Computed values

Crystal, Symmetry, System, Functional, Remark, Result
MgZrB2O6, "R-3, no. 148", -, r²SCAN, -, maximum phonon frequency 1396 cm-1; highest zone-centre LO frequency 1396 cm-1; mean phonon frequency 537 cm-1; ΘD from the first moment of the phonon DOS 1030 K; maximum phonon gap width Δω_max 263 cm-1; ZPVE 99.8 meV per atom
Sc5P4Se(001) slab, "I4/m, no. 87", -, r²SCAN, -, surface energy γ 0.8 J m⁻²
Mg3CdO4, "P-4m2, no. 115", -, HSEsol+SOC, -, mean atomic volume 13 Å³/atom
Ba2CuGe3, Fmmm, -, r²SCAN, -, lightness (L*) 71; CIELAB a* 0.00; color parameter b* 4; C*ab 4
HfSiO4, I41/amd, Si on Hf's site next to interstitial H, HSE06, some electrons of Si_Hf–H_i(-3) may be the host's own, μ_spin(q = -3) 0 μB
Sm2SiO4Se, "Pbcm, no. 57", "O 1s core level, reference: IrO2, in space group 136", r²SCAN, -, binding energy relative to the valence band maximum 530.81 eV; core-level shift 0.81 eV; initial-state contribution to the core-level shift -1.17 eV; final-state contribution to the CLS 1.98 eV
BaAgZnSn2, I-4m2, -, r²SCAN, -, average net Bader charge per Ba atom 1.27 e; average net Bader charge per Ag atom -0.42 e; average net Bader charge per Zn atom 0.00 e; average net Bader charge per Sn atom -0.43 e
GaZnAg2Ca, "Imm2, no. 44", -, r²SCAN, -, lightness (L*) 91; CIELAB a* -5; color parameter b* 8; C*ab 9
Nd4Sb3, I-43d, -, r2SCAN+rVV10, -, elastic stiffness C11 126 GPa; elastic stiffness C12 36.8 GPa; elastic stiffness C44 26.8 GPa
Sr3P, "Pnma, no. 62", -, r2SCAN+rVV10, -, formation enthalpy -0.7 eV per atom
Na2LuMoO8P, "Ibca, no. 73", -, r²SCAN, -, average on-site IFC (Na) 37 N/m; average on-site IFC (Lu) 257 N/m; average on-site IFC (Mo) 982 N/m; average on-site IFC (P) 1040 N/m; average on-site IFC (O) 300 N/m
Ta(O2)F5, Imm2, -, r2SCAN+rVV10, -, number of 5d electrons per tantalum atom in filled states 2.0; DOS-weighted average of E − E_VBM over occupied Ta 5d states -5.98 eV; number of 2p electrons per oxygen atom in filled states 3.7; DOS-weighted average of E − E_VBM over occupied O 2p states -4.46 eV; number of 2p electrons per fluorine atom in filled states 5.5; DOS-weighted average of E − E_VBM over occupied F 2p states -4.65 eV
CsMgB3F12, "R-3, no. 148", -, r²SCAN, -, bulk modulus 11 GPa
hexagonal Gd2O3, "P-3m1, no. 164", +1.5% equibiaxial strain in (10-10), HSE06, -, maximum local spin moment 6.845 μB
Rb2PdCl4, P4/mmm, -, r2SCAN+rVV10, -, energy separation between the two highest valence bands 0.00 eV
AgKSbBr5, "C2/c, no. 15", -, r2SCAN+rVV10, -, EFG tensor eigenvalue Vzz for Sb 6.13 ×10²¹ V/m²; (Vxx − Vyy)/Vzz at the Sb site 0.51; abs(CQ) for Sb 80.4 MHz; maximum antimony nuclear quadrupole resonance (NQR) frequency 23.0 MHz